Calculations on Cs3Pb2SnCl9 (P-3m1, #164) with r²SCAN+rVV10 yield a ΔE_hull of 28 meV atom⁻¹, an atomisation energy per atom of 3.36 eV atom⁻¹, a density ρ of 3.96 g/cc and a ΔHf (incl. SOC) of -1.730 eV atom⁻¹.

With r²SCAN+rVV10, we obtain for Cs2NpBr6 (Fm-3m, #225) a ΔE_hull of 0.0 meV atom⁻¹, an atomisation energy per atom of 3.65 eV atom⁻¹ and a density ρ of 4.94 g/cc.

With DFT-r2SCAN, we obtain for Ba2PoF8 (Imm2, #44) a ΔE_hull of 5 meV atom⁻¹, an atomisation energy per atom of 4.60 eV atom⁻¹, a density ρ of 6.32 g/cc and a ΔHf (incl. SOC) of -3.321 eV atom⁻¹.

Calculations on C14H6CaCuN2O8 (P2_1/c, #14) with r²SCAN+rVV10 yield a ΔE_hull of 191 meV atom⁻¹, an atomisation energy per atom of 5.67 eV atom⁻¹ and a density ρ of 2.15 g/cc.